* monoclinic MgMn2Si4O12 (space group C2): r2SCAN+U shifted to the HSE06 gap refractive index at long wavelengths 1.75, electronic permittivity 3.08, refractive index at 589 nm 1.79, birefringence at long wavelengths 0.137, birefringence at 589 nm 0.162, Abbe number 29
* monoclinic LiCd2InS4 (space group P2/m): r2SCAN shear modulus 14 GPa, Young's modulus 37 GPa
* orthorhombic BaGeOF4 (space group Pbcm): r2SCAN vibrational free energy (50 K) 57 meV/atom, vibrational free energy (100 K) 54 meV/atom, vibrational free energy (200 K) 42 meV/atom, vibrational free energy (298 K) 22 meV/atom, vibrational free energy (600 K) -78 meV/atom, vibrational free energy (1000 K) -267 meV/atom
* trigonal MgPb2S3 (space group P-3m1), (10-10) surface plane, film 13.8 angstroms in thickness: LDA surface electron affinity 4.02 eV
* orthorhombic Cd3Se2S (space group Cmc21): Stillinger-Weber (force field) volume 26.7 Å³ per atom
* CsRbHCl (space group R3m), +0.8% biaxial strain in the (0001) plane: r2SCAN (remark: without LO-TO splitting) top optical phonon 549 cm⁻¹
* KTbO2 (space group R-3m): r2SCAN quadrupole coupling size (O) 0.233 MHz, highest NQR line (O) 0.070 MHz
* petedunnite (CaZnSi2O6) (space group C2/c), at T = 300 K: r2SCAN cubic forces at classical thermal displacements percent of harmonic 14, four phonon percent of heat carrying phonons scattering 9, tunnelling percent of conductivity 11
* tetragonal WFe2Pt (space group I-4m2): r2SCAN field gradient's asymmetry (W) 0.00
* rhombohedral strontium nitride chloride (space group R-3m), at T = 300 K: r2SCAN lattice thermal conductivity 4.2 W/(m K), isotopically pure lattice thermal conductivity 4.2 W/(m K), lattice thermal conductivity in 100 nm grains 3.4 W/(m K), lattice thermal diffusivity 2.5 mm²/s, isochoric heat capacity 1.67 MJ/(m³ K), heat capacity weighted anharmonic linewidth percent of frequency 3.0
* tetragonal Ti3Pd2 (space group I4/mmm): r2SCAN spin polarisation of the current, negative for the minority spin 0.00 %, lowest plasma frequency of any direction 2.22 eV, highest plasma frequency of any direction 2.84 eV, resistivity times mean free path 18.0 10⁻¹⁶ Ω m², resistivity times mean free path, along the best axis 15.9 10⁻¹⁶ Ω m², resistivity times mean free path, along the worst axis 24.3 10⁻¹⁶ Ω m²
* orthorhombic Ca2NiIrSb2 (space group Ibam): r2SCAN mean Bader charge (Ca) 1.35 e, mean Bader charge (Ni) -0.22 e, mean Bader charge (Ir) -1.05 e, mean Bader charge (Sb) -0.72 e
* RbAlSbH (space group P3m1): r2SCAN0 volume 26.5 Å³ per atom
* tetragonal CdZn4Se5 (space group I-4m2): r2SCAN field gradient Vzz (Cd) -4.81 ×10²¹ V/m², field gradient's asymmetry (Cd) 0.00
* tetragonal V2RhNi (space group P4/mmm): r2SCAN volume 12.6 Å³ per atom
* ZrPd2Au2 (space group C2/m): r2SCAN electrons per atom (filled shells, Zr 4d) 2.9, band centre from the Fermi level (filled shells, Zr 4d) -2.88 eV, electrons per atom (filled shells, Pd 4d) 9.3, band centre from the Fermi level (filled shells, Pd 4d) -2.80 eV, electrons per atom (filled shells, Au 5d) 9.6, band centre from the Fermi level (filled shells, Au 5d) -4.74 eV
* orthorhombic AuInS2 (space group Iba2): r2SCAN+rVV10 volume 23.0 Å³ per atom
* cubic TaW3 (space group Fm-3m), isolated Cu impurity: r2SCAN (remark: it replaces W; with a chemical potential of -0.03 eV for the replaced atom) heat of solution from its element 1.69 eV
* tetragonal MnNi14As (space group P4/mmm), neutral Ni-site vacancy (V_Ni) (site 3 of 5), simulation box of 32 atoms: r2SCAN density of states within about 0.4 eV of the Fermi level 0.965 states/eV per atom, spin polarisation near the Fermi level -63.33 %, net spin moment of the cell 24.49 μB, largest spin moment on one atom 3.650 μB
* monoclinic V5Te4 (space group C2/m), at T = 600 K: r2SCAN cubic forces at classical thermal displacements percent of harmonic 23, four phonon percent of heat carrying phonons scattering 7, tunnelling percent of conductivity 3
* cubic ZrVCo4 (space group F-43m): r2SCAN site moments (Zr) -0.17 μB, site moments (V) 1.67 μB, site moments (Co) 1.54 μB
* monoclinic stannous phosphite (space group Cc): HSE06 computed least direct gap 4.64 eV, computed band gap with spin-orbit coupling 4.37 eV, computed least direct gap with spin-orbit coupling 4.62 eV
* monoclinic ZrPtS3Se (space group Pm): HSE06 computed band gap 1.40 eV
* monoclinic vanadium diphosphide (space group C2/m), uniaxial [001] strain of +0.8%: r2SCAN lowest optical phonon at the zone centre (negative if imaginary) 224.6 cm⁻¹
* NixMn1−xMoO4 (x = 0.25) (space group P2/c), randomly mixed alloy: r2SCAN+U volume 11.2 Å³ per atom
* ZnGeAsP (space group R3m): r2SCAN with spin–orbit coupling (remark: The undoped crystal's own electrons and holes change the coefficient by 10 μV/K or more up to 10²⁰ per cm³ at 300 K, up to 10²⁰ at 600 K and up to 10²⁰ at 900 K, and the second set's often at heavier doping and lower temperature too. Those values, of which some even have their sign reversed, hang on the overlap, and on giving electrons and holes the same relaxation time. r2SCAN can close a real gap. HSE06 gives these bands a gap of 0.04 eV) undoped Seebeck coefficient (300 K) -74 μV/K, undoped Seebeck coefficient (600 K) -73 μV/K, undoped Seebeck coefficient (900 K) -72 μV/K
* tetragonal Sr2CrTaO6 (space group I4/m): r2SCAN+U nearest neighbours (Cr–O) 1.98 Å, nearest neighbours (Ta–O) 1.98 Å, nearest neighbours (Sr–O) 2.64 Å
* SnHg3S4 (space group P-43m): PBEsol (remark: doubtful: the gap is so narrow that the bands may be inverted) hole mass (harmonic mean over directions) 0.896 m_e
* tetragonal AZTS (space group I-42m), Al replacing Sn (Al_Sn), defect formation energy minimized over growth conditions: r2SCAN with HSE06 band edges formation energy with Fermi level in mid gap 0.48 eV
* monoclinic Sr3Nb2CS4 (space group Pm): r2SCAN volume 22.5 Å³ per atom
* trigonal Ba3Zn2 (space group P-3m1): PET-OMAD-S (machine-learned potential) lowest optical phonon at the zone centre (negative if imaginary) 51.42 cm⁻¹
* Ga4HCl6 (space group Pmn21): r2SCAN+rVV10 mean electron mass 0.93 electron masses